Calculated properties

Within DFT-PBEsol, Cd3S2Se4Zn3 (space group P3m1) is found to have a unit-cell volume of 288.4 Å³, a number of formula units Z of 1 and a volume per atom of 24.03 Å³. AgSe2Sm (space group R-3m) was studied in PET-OMat-S (machine-learned potential), where its volume of the unit cell (hexagonal axes) equals 302.4 Å³ and its number of atoms in the cell equals 12. Within MACE-MPA-0 (machine-learned potential), Co3IrSi4 (space group Pm) is found to have a unit cell volume (Z = 1) of 99.24 Å³ and a volume per atom of 12.41 Å³. Within DFT-PBEsol, Li2NbVS4 (space group Amm2) (remark: doubtful: it relaxed to a cell whose proportions differ from the given one's by over 8%) is found to have a cell volume of 234.8 Å³ and a number of formula units Z of 2. Within r2SCAN+rVV10, Fe3Ni3Sb4 (space group P-3m1) is found to have a unit cell volume (Z = 8) of 1334 Å³. Al4Ca3Y5 (space group P4/mmm) was studied in DFT-r2SCAN, where its conventional cell volume equals 344.6 Å³, its number of formula units Z equals 1 and its volume per atom equals 28.72 Å³. Mn2PdPt (space group I4/mmm) was studied in DFT-PBE, where its unit cell volume equals 116.9 Å³, its number of atoms in the cell equals 8 and its volume per atom equals 14.61 Å³. Sc4PtNi2Ge (space group R-3m) was studied in DFT-PBEsol, where its volume of the unit cell (hexagonal axes) equals 395.7 Å³ and its number of atoms in the cell equals 24.